Simulation summary

Crystal & Symmetry & Theory & Volume per atom [Å³ per atom] \\
\hline
monoclinic Tl$_5$Tm$_2$Bi$_3$Te$_{10}$ & C2/m & r²SCAN+rVV10 & 34.7 \\